Computed values

At the r²SCAN level, amorphous Hf0.6B0.4O1.8 on 4H-SiC (remark: a learned potential made the glass) shows a mass density of the insulator of 6.43 g/cm^3 and an electronic dielectric constant of the gate insulator of 3.33.
At the r²SCAN level, a Sm0.9Al0.1O1.5/GaN gate stack (remark: a learned potential made the glass) shows a mass density of the insulator of 6.798 g/cm^3 and an electronic dielectric constant of the gate insulator of 3.890.
At the r²SCAN level, a Ta0.9Hf0.1O2.45/GaN gate stack (remark: a learned potential made the glass) shows a mass density of the insulator of 7.038 g/cm^3 and an electronic dielectric constant of the gate insulator of 3.941.
According to r²SCAN, an Al0.7P0.3O1.31N0.33/GaN gate stack (remark: a learned potential made the glass) has a mass density of the insulator of 2.560 g/cm^3 and an electronic dielectric constant of the gate insulator of 2.564.
According to r²SCAN, a ZrO1.45N0.36/GaN gate stack (remark: a learned potential made the glass) has a mass density of the insulator of 5.311 g/cm^3 and an electronic dielectric constant of the gate insulator of 5.245.
According to r²SCAN, amorphous Si0.7B0.3O1.85 on monolayer WSe2 (remark: a learned potential made the glass; this method failed its lab check) has a mass density of the insulator of 2.131 g/cm^3 and an electronic dielectric constant of the gate insulator of 2.112.
At the r²SCAN level, a Be0.7Si0.3O1.3/4H-SiC gate stack (remark: a learned potential made the glass) shows a mass density of the insulator of 2.30 g/cm^3 and an electronic dielectric constant of the gate insulator of 2.39.
According to r²SCAN, a HfMgO3/1L-WSe2 gate stack (remark: a learned potential made the glass; this method failed its lab check) has a mass density of the insulator of 6.857 g/cm^3 and an electronic dielectric constant of the gate insulator of 3.622.
According to r²SCAN, a La0.6Ta0.4O1.9/4H-SiC gate stack (remark: a learned potential made the glass) has a mass density of the insulator of 6.863 g/cm^3 and an electronic dielectric constant of the gate insulator of 4.043.
According to r²SCAN, amorphous P0.7Ti0.3O2.35 on Ge7Sn (remark: a learned potential made the glass; this method failed its lab check) has a mass density of the insulator of 2.328 g/cm^3 and an electronic dielectric constant of the gate insulator of 2.653.
At the r²SCAN level, a Sn0.9Ta0.1O2.05/GaN gate stack (remark: a learned potential made the glass) shows a mass density of the insulator of 6.238 g/cm^3 and an electronic dielectric constant of the gate insulator of 3.985.
According to r²SCAN, a Zr0.6Ta0.4O2.2/Si gate stack (remark: a learned potential made the glass; this method failed its lab check) has a mass density of the insulator of 6.097 g/cm^3 and an electronic dielectric constant of the gate insulator of 4.300.